Within r²SCAN, CaIn$_{10}$O$_{16}$ [R3m] is found to have a net moment of 0.00 μB/formula unit.

Within r²SCAN, Sr$_{3}$Ce$_{4}$O$_{9}$ [C2/m] (remark: the magnetic order is undecided) is found to have a net moment of 2.00 μB/formula unit.

CsBi$_{2}$CuSe$_{4}$ [Cmc2$_{1}$] was studied in r2SCAN+rVV10, where its net moment equals 0.00 μB/formula unit.

Within r²SCAN, Mg$_{2}$In$_{2}$N$_{3}$ [P-3m1] is found to have a net moment of 0.00 μB/formula unit.

Within r²SCAN, BaHfTe2 [Cmcm] (remark: the magnetic order is undecided) is found to have a net moment of 0.05 μB/formula unit.

Within HSE, CsAgRe$_{2}$O$_{8}$ [P-3m1] is found to have a net moment of 0.00 μB/formula unit.

Within HSE, MnIrO$_{4}$ [P2/m] (remark: doubtful; another spin order may be lower) is found to have a net moment of 2.00 μB/formula unit.

Within GGA-PBEsol, CaAl2F8 [P21/m] is found to have a net moment of 0.00 μB/formula unit.

Ag$_{2}$HgGeTe$_{3}$S [Cm] was studied in r2SCANh, where its net moment equals 0.00 μB/formula unit.

Within r2SCAN+rVV10, LuTe [P-6m2] (remark: the magnetic order is undecided) is found to have a net moment of 0.79 μB/formula unit.

Within r2SCAN+rVV10, Ga(NH$_{3}$)(NH$_{2}$)F$_{2}$ [Aem2] is found to have a net moment of 0.00 μB/formula unit.

Within GGA-PBE, Rh$_{2}$Cu [I4/mcm] (remark: another spin order may be lower) is found to have a net moment of 1.78 μB/formula unit.

SrLaAgS3 [C2/m] was studied in r²SCAN, where its net moment equals 0.00 μB/formula unit.

magnesite (MgCO$_{3}$) [R-3c] was studied in HSE, where its net moment equals 0.00 μB/formula unit.

Within r2SCAN+U, Cs9Mn2O2F9 [I4/mmm] is found to have a net moment of 0.00 μB/formula unit.

TiWNi6 [P-6m2] was studied in r²SCAN, where its net moment equals 0.00 μB/formula unit.

Fe2IrPt9 [P4/mmm] was studied in r²SCAN, where its net moment equals 0.00 μB/formula unit.

RhTeCl [P6$_{3}$/mmc] was studied in r2SCAN+rVV10, where its net moment equals 0.00 μB/formula unit.

Hf$_{2}$TiVO$_{8}$ [Immm] was studied in r²SCAN (remark: another spin order may be lower), where its net moment equals 1.00 μB/formula unit.

Within HSE, Hg4SeS3 [P-43m] is found to have a net moment of 0.00 μB/formula unit.

NH3I [R-3m] was studied in r2SCAN+D4, where its net moment equals 0.00 μB/formula unit.

Within r2SCAN+rVV10, Al$_{2}$BiSb [P-4m2] is found to have a net moment of 0.00 μB/formula unit.

GaPO$_{4}$ [C222$_{1}$] was studied in HSE, where its net moment equals 0.00 μB/formula unit.

NaCl-type CeO was studied in GGA-PBE, where its net moment equals 0.00 μB/formula unit.